MgIrNbO6 (P42nm)
functional: r²SCAN
field gradient Vzz (Mg): -1.01 ×10²¹ V/m²
field gradient's asymmetry (Mg): 0.75
quadrupole coupling size (Mg): 4.87 MHz
highest NQR line (Mg): 1.34 MHz
field gradient Vzz (Nb): 7.02 ×10²¹ V/m²
field gradient's asymmetry (Nb): 0.53

Rb₂CaMgF₆ (No. 225), at 4.5 gigapascals
functional: HISS
lowest optical phonon at the zone centre (negative if imaginary): 77.11 cm⁻¹

m-hafnium dioxide, pair made of substitutional lutetium on the hafnium site and substitutional titanium on the hafnium site
functional: HSE
transition level above valence band (+2/+1): 0.16 eV
transition level below conduction band (+2/+1): 5.53 eV
transition level above valence band (+1/0): 0.31 eV
transition level below conduction band (+1/0): 5.37 eV
transition level above valence band (0/-1): 0.49 eV
transition level below conduction band (0/-1): 5.20 eV

BaCl₂·H₂O (No. 62), holes
functional: r2SCAN + spin-orbit coupling
Seebeck coefficient at 900 K (doping 1e+18 per cm³): 786 μV/K
Seebeck coefficient at 900 K (doping 1e+19 per cm³): 588 μV/K
Seebeck coefficient at 900 K (doping 1e+20 per cm³): 391 μV/K
Seebeck coefficient at 900 K (doping 1e+21 per cm³): 202 μV/K